Sb2AsS2 [C2/m] / r2SCAN+rVV10 / mean energy of the filled arsenic 4p states measured from the valence band edge -3.23 eV / occupation n_3p per S atom 4.6 / mean energy of the filled sulfur 3p states measured from the valence band edge -3.38 eV
potassium mercury aluminum selenide KHg2AlSe4 [I222] / r2SCAN+rVV10 / mean energy of the filled selenium 4p states measured from the valence band edge -1.77 eV